Calculated properties

| Crystal | Space group | Theory | Remark | Result |
|---|---|---|---|---|
| Aurivillius-phase SrBi₂Ta₂O₉ | Cmc2₁ | r2SCAN with HSE06 band edges | - | p-type doping limit above the VBM 1.39 eV; n-type doping limit below the CBM 0.64 eV |
| triclinic TaI₂Cl₃ | P-1 | r2SCAN+rVV10 with HSE06 band edges | only lower bounds | p-type doping limit above the VBM 0.32 eV; n-type doping limit below the CBM -1.12 eV |
| orthorhombic Bi₂WO₆ | Pca2₁ | r2SCAN with HSE06 band edges | - | p-type doping limit above the VBM 1.35 eV |
| tetragonal AgCuZnSnTe₄ | I-4 | r2SCAN+rVV10 with HSE06 band edges | only lower bounds | p-type doping limit above the VBM -0.13 eV; n-type doping limit below the CBM 0.15 eV |